First-principles data

r²SCAN predicts that As3Rh4Si (Pm) has a mean imaginary dielectric constant ε₂ due to interband transitions at wavelengths of 800 to 2500 nm of 20. r²SCAN gives Hf4PdZn (Cmmm) a mean imaginary dielectric constant ε₂ due to interband transitions at wavelengths of 800 to 2500 nm of 39. r²SCAN predicts that Mg3Rh4Ta (Pmmm) has a mean imaginary dielectric constant ε₂ due to interband transitions at wavelengths of 800 to 2500 nm of 34. r²SCAN gives LiNdSn (P63mc) a mean imaginary dielectric constant ε₂ due to interband transitions at wavelengths of 800 to 2500 nm of 18.